Calculated properties

compound & symmetry & method & result \\
\hline
TlIn$_{5}$S$_{8}$ & Cm, monoclinic & r²SCAN with spin–orbit coupling & valence-band spin-splitting energy 6 meV; CB spin splitting 11 meV; spin-splitting strength α in the conduction band 0.19 eV Å \\
CaFeZn$_{2}$H$_{8}$ & P$\bar{3}$, trigonal & r²SCAN with spin–orbit coupling & valence-band spin-splitting energy 0.00 meV; valence-band spin-splitting strength α$_{v}$ 0.00 eV Å; CB spin splitting 0.00 meV; spin-splitting strength α in the conduction band 0.00 eV Å \\
Ca$_{2}$HfS$_{4}$ & Pbam, orthorhombic & r²SCAN with spin–orbit coupling & valence-band spin-splitting energy 0.00 meV; valence-band spin-splitting strength α$_{v}$ 0.00 eV Å; CB spin splitting 0.00 meV; spin-splitting strength α in the conduction band 0.00 eV Å \\
KBiGeS$_{4}$ & P2$_{1}$/c, monoclinic & r²SCAN with spin–orbit coupling & valence-band spin-splitting energy 0.00 meV; valence-band spin-splitting strength α$_{v}$ 0.00 eV Å; CB spin splitting 0.00 meV; spin-splitting strength α in the conduction band 0.00 eV Å \\
Li$_{6}$ZnBr$_{8}$ & Fm$\bar{3}$m, cubic & r²SCAN with spin–orbit coupling & valence-band spin-splitting energy 0.00 meV; valence-band spin-splitting strength α$_{v}$ 0.00 eV Å; CB spin splitting 0.00 meV; spin-splitting strength α in the conduction band 0.00 eV Å \\
RbTl$_{2}$BiBr$_{6}$ & R3, rhombohedral & r²SCAN with spin–orbit coupling & valence-band spin-splitting energy 54 meV; valence-band spin-splitting strength α$_{v}$ 0.33 eV Å; CB spin splitting 150 meV \\
K3IrF8 & I4/mmm & r²SCAN with spin–orbit coupling & valence-band spin-splitting energy 0.00 meV; valence-band spin-splitting strength α$_{v}$ 0.00 eV Å; CB split-off energy 0.57 eV; CB spin splitting 0.00 meV; spin-splitting strength α in the conduction band 0.00 eV Å \\
LaTe$_{2}$ & Immm, orthorhombic & r²SCAN with spin–orbit coupling & valence-band spin-splitting energy 0.00 meV; valence-band spin-splitting strength α$_{v}$ 0.00 eV Å; CB spin splitting 0.00 meV; spin-splitting strength α in the conduction band 0.00 eV Å \\
C$_{12}$H$_{16}$N$_{2}$ & P2$_{1}$/c, monoclinic & r²SCAN with spin–orbit coupling & valence-band spin-splitting energy 0.00 meV; valence-band spin-splitting strength α$_{v}$ 0.00 eV Å; CB spin splitting 0.00 meV; spin-splitting strength α in the conduction band 0.00 eV Å \\
Sr$_{4}$BiSbBr$_{2}$ & P2/m, monoclinic & r²SCAN with spin–orbit coupling & valence-band spin-splitting energy 0.00 meV; valence-band spin-splitting strength α$_{v}$ 0.00 eV Å; CB spin splitting 0.00 meV; spin-splitting strength α in the conduction band 0.00 eV Å \\
Na$_{2}$ZnO$_{2}$ & P2$_{1}$/c, monoclinic & r²SCAN with spin–orbit coupling & valence-band spin-splitting energy 0.00 meV; valence-band spin-splitting strength α$_{v}$ 0.00 eV Å; CB spin splitting 0.00 meV; spin-splitting strength α in the conduction band 0.00 eV Å \\
KTlZnF6 & P-31c & r²SCAN with spin–orbit coupling & valence-band spin-splitting energy 0.00 meV; valence-band spin-splitting strength α$_{v}$ 0.00 eV Å; CB spin splitting 0.00 meV; spin-splitting strength α in the conduction band 0.00 eV Å \\
ordered KIn$_{1.5}$Ga$_{0.5}$Br$_{3}$ & C2/m, monoclinic & r²SCAN with spin–orbit coupling & valence-band spin-splitting energy 0.00 meV; valence-band spin-splitting strength α$_{v}$ 0.00 eV Å; CB spin splitting 0.00 meV; spin-splitting strength α in the conduction band 0.00 eV Å \\
Ag$_{2}$Se$_{2}$O$_{7}$ & C2/m, monoclinic & r²SCAN with spin–orbit coupling & valence-band spin-splitting energy 0.00 meV; valence-band spin-splitting strength α$_{v}$ 0.00 eV Å; CB spin splitting 0.00 meV; spin-splitting strength α in the conduction band 0.00 eV Å \\
LiBeBO3 & P-1 & r²SCAN with spin–orbit coupling & valence-band spin-splitting energy 0.00 meV; valence-band spin-splitting strength α$_{v}$ 0.00 eV Å; CB spin splitting 0.00 meV; spin-splitting strength α in the conduction band 0.00 eV Å \\
TlCaTeI & R3m, rhombohedral & r²SCAN with spin–orbit coupling & valence-band spin-splitting energy 24 meV; valence-band spin-splitting strength α$_{v}$ 0.43 eV Å; CB spin splitting 500 meV \\
TlHg$_{3}$Cl$_{7}$ & C2/m, monoclinic & r²SCAN with spin–orbit coupling & valence-band spin-splitting energy 0.00 meV; valence-band spin-splitting strength α$_{v}$ 0.00 eV Å; CB spin splitting 0.00 meV; spin-splitting strength α in the conduction band 0.00 eV Å \\
BPS4 & I222 & r²SCAN with spin–orbit coupling & valence-band spin-splitting energy 0.00 meV; CB spin splitting 1 meV \\
C$_{13}$H$_{11}$BrO$_{2}$S & P$\bar{1}$, triclinic & r²SCAN with spin–orbit coupling & valence-band spin-splitting energy 0.00 meV; valence-band spin-splitting strength α$_{v}$ 0.00 eV Å; CB spin splitting 0.00 meV; spin-splitting strength α in the conduction band 0.00 eV Å \\
Mg2InNbN4 & Pmn21 & r²SCAN with spin–orbit coupling & valence-band spin-splitting energy 0.00 meV; CB spin splitting 0.00 meV \\
C$_{12}$H$_{10}$O$_{2}$ & P2$_{1}$/c, monoclinic & r²SCAN with spin–orbit coupling & valence-band spin-splitting energy 0.00 meV; valence-band spin-splitting strength α$_{v}$ 0.00 eV Å; CB spin splitting 0.00 meV; spin-splitting strength α in the conduction band 0.00 eV Å \\
Na$_{2}$La(CO$_{3}$)(PO$_{4}$) & P2$_{1}$/m, monoclinic & r²SCAN with spin–orbit coupling & valence-band spin-splitting energy 0.00 meV; valence-band spin-splitting strength α$_{v}$ 0.00 eV Å; CB spin splitting 0.00 meV; spin-splitting strength α in the conduction band 0.00 eV Å \\
RbTlCdBr$_{4}$ & P2$_{1}$/m, monoclinic & r²SCAN with spin–orbit coupling & valence-band spin-splitting energy 0.00 meV; valence-band spin-splitting strength α$_{v}$ 0.00 eV Å; CB spin splitting 0.00 meV; spin-splitting strength α in the conduction band 0.00 eV Å \\
CaNb$_{2}$O$_{6}$ & Pbam, orthorhombic & r²SCAN with spin–orbit coupling & valence-band spin-splitting energy 0.00 meV; valence-band spin-splitting strength α$_{v}$ 0.00 eV Å; CB spin splitting 0.00 meV; spin-splitting strength α in the conduction band 0.00 eV Å \\